First-principles data

Compound	Space group	Functional	Energy above hull (E<sub>hull</sub>) [meV/atom]	Cohesion energy [eV per atom]	Calculated density [g cm⁻³]	Total magnetic moment [μB per formula unit]	Formation energy E<sub>f</sub> calculated with spin–orbit coupling (SOC) [eV per atom]
monoclinic KCmGeS<sub>4</sub>	P2<sub>1</sub>	r2SCAN+rVV10	0.0	4.48	4.56	0.00	-1.412